Simulation summary

Compound & Space group & Theory & Result \\
\hline
Ir2B & P63/mmc & the Boltzmann equation for a metal (on r2SCAN's electron-phonon coupling, with PBEsol's spin-orbit correction) & electron MFP at room temperature (r²SCAN, incl. SOC correction if any) 4.6 nm; phonon contribution to the electrical resistivity at room temperature 15.08 micro-ohm cm; line resistivity at 8 nm linewidth and 300 K (square cross-section, r2SCAN with any spin-orbit coupling correction) 15.8 micro-ohm cm; Drude relaxation time at room temperature (r2SCAN, with any spin-orbit correction) 6.3 fs; maximum-to-minimum directional resistivity ratio from r2SCAN with any spin-orbit coupling correction 2.22; ρ_ph(300 K) along the best-conducting direction (r2SCAN, SOC-corrected where applicable) 12.32 micro-ohm cm \\
PtSbTe & P213 & the Boltzmann equation for a metal (on r2SCAN's electron-phonon coupling, with PBEsol's spin-orbit correction) & electron MFP at room temperature (r²SCAN, incl. SOC correction if any) 6.1 nm; phonon contribution to the electrical resistivity at room temperature at the r2SCAN level, with any spin-orbit coupling (SOC) correction included 37.44 micro-ohm cm; line resistivity at 8 nm linewidth and 300 K (square cross-section, r2SCAN with any spin-orbit coupling correction) 68.5 micro-ohm cm; Drude relaxation time at room temperature (r2SCAN, with any spin-orbit correction) 8.9 fs; resistivity anisotropy ρ_max/ρ_min 1.00; electrical resistivity due to phonon scattering at room temperature along the least resistive direction 37.44 micro-ohm cm \\
SrPd2P2 & I4/mmm & phonons alone in r2SCAN, at 300 K & electron MFP at room temperature (r²SCAN, incl. SOC correction if any) 6.5 nm; phonon contribution to the electrical resistivity at room temperature 23.57 micro-ohm cm \\
Ta4SeS & P4mm & the Boltzmann equation for a metal (on r2SCAN's electron-phonon coupling, with PBEsol's spin-orbit correction) & electron MFP at room temperature (r²SCAN, incl. SOC correction if any) 3.3 nm; phonon contribution to the electrical resistivity at room temperature at the r2SCAN level, with any spin-orbit coupling (SOC) correction included 127.42 micro-ohm cm; line resistivity at 8 nm linewidth and 300 K (square cross-section, r2SCAN with any spin-orbit coupling correction) 132.2 micro-ohm cm; Drude relaxation time at room temperature (r2SCAN, with any spin-orbit correction) 7.1 fs; maximum-to-minimum directional resistivity ratio from r2SCAN with any spin-orbit coupling correction 2.92; ρ_ph(300 K) along the best-conducting direction (r2SCAN, SOC-corrected where applicable) 99.51 micro-ohm cm \\